Computed values

Crystal & Space group & Method & Result \\
\hline
NaTlCoCl4 & P21/m, monoclinic & r2SCAN+U+rVV10 & distance to the next valence band of its spin 0.00 eV \\
K3NaOs2O8 & P-3m1 & DFT (r2SCAN) & distance to the next valence band of its spin 0.00 eV \\
KCo(SeO4)2 & C2/m & r2SCAN+U & distance to the next valence band of its spin 0.03 eV \\
Rb3USb3Se8 & R-3m, rhombohedral & r2SCAN+rVV10 & distance to the next valence band of its spin 0.05 eV \\
Rb2MnSiTe4 & I-42m, tetragonal & r2SCAN+rVV10 & distance to the next valence band of its spin 0.01 eV \\
RbTlAgBr6 & C2, monoclinic & r2SCAN+rVV10 & distance to the next valence band of its spin 0.35 eV \\
Fr2BaAm2O7 & I4/mmm & DFT (r2SCAN) & distance to the next valence band of its spin 0.00 eV \\
Ba2Nb3WO12 & R-3m, rhombohedral & r2SCAN+U & distance to the next valence band of its spin 2.10 eV \\
Na6TlCl8 & Fm-3m & r2SCAN+rVV10 & distance to the next valence band of its spin 2.07 eV \\
AgZnF6 & P-31c, trigonal & DFT (r2SCAN) & distance to the next valence band of its spin 0.03 eV \\
AgCrS2 (silver chromium disulfide) & P63/mmc, hexagonal & DFT (r2SCAN) & distance to the next valence band of its spin 0.00 eV \\
PtAu(SO4)2 & C2/m, monoclinic & DFT (r2SCAN) & distance to the next valence band of its spin 0.02 eV \\
La2TiVO6 & P21/c, monoclinic & r2SCAN+U & distance to the next valence band of its spin 0.03 eV \\
SrFeSi4O10 & P4/ncc & r2SCAN+U & distance to the next valence band of its spin 0.00 eV; distance to the valence top of the other spin 0.29 eV \\
CsK2CoO2 & I4/mmm, tetragonal & DFT (r2SCAN) & distance to the next valence band of its spin 0.00 eV \\
Sm5V2O12 & C2/m, monoclinic & r2SCAN+U & distance to the next valence band of its spin 0.91 eV \\